formula; space group; functional; result
In3LaSe6; P21/m; r2SCAN+rVV10; "number of 4p electrons per selenium atom in filled states 4.5; DOS-weighted average of E − E_VBM over occupied Se 4p states -2.28 eV"
Br6KPuSc; P-31c; r2SCAN+U; "number of 3p electrons per potassium atom in filled states 6.0; DOS-weighted average of E − E_VBM over occupied K 3p states -15.47 eV; number of 3d electrons per scandium atom in filled states 1.6; number of 6d electrons per plutonium atom in filled states 1.4; number of 5f electrons per plutonium atom in filled states 5.8; DOS-weighted average of E − E_VBM over occupied Pu 5f states -0.77 eV"
Eu5Li6Sn9; Cmcm; DFT-r2SCAN; "number of 5d electrons per europium atom in filled states 1.6; band center ε_5d − EF of occupied Eu states -2.56 eV; number of 4f electrons per europium atom in filled states 6.9; band center ε_4f − EF of occupied Eu states -0.30 eV; number of 5s electrons per tin atom in filled states 1.4; band center ε_5s − EF of occupied Sn states -7.36 eV"
Sb2Te; Cmcm; r2SCAN+rVV10; "number of 5s electrons per antimony atom in filled states 1.8; band center ε_5s − EF of occupied Sb states -9.17 eV; number of 5p electrons per antimony atom in filled states 3.1; band center ε_5p − EF of occupied Sb states -3.29 eV; number of 5s electrons per tellurium atom in filled states 1.9; band center ε_5s − EF of occupied Te states -11.56 eV"
Ca2Rh4SbSn3; P-4m2; DFT-r2SCAN; "number of 4d electrons per rhodium atom in filled states 8.6; band center ε_4d − EF of occupied Rh states -2.50 eV; number of 5s electrons per tin atom in filled states 1.4; band center ε_5s − EF of occupied Sn states -7.93 eV; number of 5p electrons per tin atom in filled states 2.8; band center ε_5p − EF of occupied Sn states -3.18 eV"
AuPbY; F-43m; DFT-r2SCAN; "number of 4d electrons per yttrium atom in filled states 2.0; band center ε_4d − EF of occupied Y states -2.80 eV; number of 5d electrons per gold atom in filled states 9.5; band center ε_5d − EF of occupied Au states -5.50 eV; number of 6s electrons per lead atom in filled states 1.6; band center ε_6s − EF of occupied Pb states -9.16 eV"
Sr3(AsO4)2; P21/c; DFT-r2SCAN; "number of 4s electrons per arsenic atom in filled states 0.5; DOS-weighted average of E − E_VBM over occupied As 4s states -7.27 eV; number of 4p electrons per arsenic atom in filled states 1.2; DOS-weighted average of E − E_VBM over occupied As 4p states -3.83 eV; number of 2p electrons per oxygen atom in filled states 5.1; DOS-weighted average of E − E_VBM over occupied O 2p states -1.54 eV"
C17H11N5O2; P-1; r2SCAN+rVV10; "number of 2p electrons per nitrogen atom in filled states 2.8; DOS-weighted average of E − E_VBM over occupied N 2p states -4.92 eV"